Computed values

[r2SCAN meta-GGA] In2HfF6 (space group P-3m1): average Bader volume per In atom = 31.5 Å3, average Bader volume per Hf atom = 9.8 Å3, average Bader volume per F atom = 17.3 Å3
[r2SCAN+rVV10] C8H18Cl2Cu2S2 (space group P21/c): average Bader volume per Cu atom = 14.2 Å3, average Bader volume per C atom = 8.7 Å3, average Bader volume per H atom = 5.8 Å3, average Bader volume per S atom = 18.3 Å3, average Bader volume per Cl atom = 29.4 Å3
[r2SCAN meta-GGA] tetragonal ScNi₂P₂ (space group No. 129): average Bader volume per Sc atom = 10.8 Å3, average Bader volume per Ni atom = 11.7 Å3, average Bader volume per P atom = 16.0 Å3
[r2SCAN meta-GGA] orthorhombic TaMnGe (space group No. 62): average Bader volume per Ta atom = 15.1 Å3, average Bader volume per Mn atom = 11.9 Å3, average Bader volume per Ge atom = 17.0 Å3
[r2SCAN+rVV10] Ba4PtI4 (space group C2/m): average Bader volume per Ba atom = 30.4 Å3, average Bader volume per Pt atom = 47.3 Å3, average Bader volume per I atom = 55.7 Å3
[r2SCAN meta-GGA] Sr3Ir2Ge2 (space group Pbcm): average Bader volume per Sr atom = 19.7 Å3, average Bader volume per Ir atom = 28.8 Å3, average Bader volume per Ge atom = 26.2 Å3
[r2SCAN meta-GGA] orthorhombic Ca₆PdAg₅ (space group No. 65): average Bader volume per Ca atom = 14.8 Å3, average Bader volume per Pd atom = 34.7 Å3, average Bader volume per Ag atom = 33.8 Å3
[r2SCAN meta-GGA] triclinic Sr₂Sc₂(B₂O₅)(BO₃)₂ (space group No. 2): average Bader volume per Sr atom = 16.5 Å3, average Bader volume per Sc atom = 8.4 Å3, average Bader volume per B atom = 1.5 Å3, average Bader volume per O atom = 15.0 Å3
[r2SCAN meta-GGA] trigonal Pd₇Cu₄Zn (space group No. 164): average Bader volume per Pd atom = 15.6 Å3, average Bader volume per Cu atom = 11.1 Å3, average Bader volume per Zn atom = 10.6 Å3
[r2SCAN+U+rVV10] MnBrCl (space group C2/m): average Bader volume per Mn atom = 11.7 Å3, average Bader volume per Br atom = 34.0 Å3, average Bader volume per Cl atom = 29.1 Å3
[r2SCAN meta-GGA] monoclinic Ga₈Al₃ (space group No. 12): average Bader volume per Ga atom = 18.1 Å3, average Bader volume per Al atom = 14.3 Å3
[r2SCAN+rVV10] Rb3SnCl6 (space group P21/c): average Bader volume per Rb atom = 28.6 Å3, average Bader volume per Sn atom = 16.5 Å3, average Bader volume per Cl atom = 36.4 Å3
[r2SCAN meta-GGA] CsPO3 (space group Pnma): average Bader volume per Cs atom = 38.2 Å3, average Bader volume per P atom = 3.0 Å3, average Bader volume per O atom = 18.3 Å3
[r2SCAN+rVV10] monoclinic LiTl₂LuBr₆ (space group No. 14): average Bader volume per Li atom = 3.9 Å3, average Bader volume per Tl atom = 31.3 Å3, average Bader volume per Lu atom = 13.9 Å3, average Bader volume per Br atom = 36.3 Å3
[r2SCAN meta-GGA] monoclinic Zr₆C₅O (space group No. 12): average Bader volume per Zr atom = 11.6 Å3, average Bader volume per C atom = 14.6 Å3, average Bader volume per O atom = 12.1 Å3
[r2SCAN meta-GGA] monoclinic ScPd₈Cu₂ (space group No. 12): average Bader volume per Sc atom = 9.6 Å3, average Bader volume per Pd atom = 16.1 Å3, average Bader volume per Cu atom = 11.5 Å3